Calculated properties

compound & space group & functional & film's extinction coefficient k at 365 nm & film's refractive index n at 365 nm \\
\hline
Bi1 Ir1 Zr1 & F-43m, #216 & r2SCAN+rVV10 with the gap of HSE06, with independent particles & 2.90 & 4.70 \\
Cu1 Os8 Re5 & P-6m2, #187 & r2SCAN, with independent particles & 4.14 & 4.06 \\